First-principles data

According to DFT (r2SCAN), CoCu$_{2}$O$_{3}$ in Pmmn, no. 59 has a total spin moment of 0.00 μB/formula unit.
According to DFT (r2SCAN), Ta2VO6 in P42/mnm has a magnetic moment of 0.00 μB per formula unit.
According to DFT (r2SCAN), Ba2ZnGe2OSe2S4 in P-421m has a magnetic moment per formula unit of 0.00 μB.
According to DFT (r2SCAN), Rb2Tl3Mo2I11 in Cm has a total spin moment of 0.00 μB/formula unit.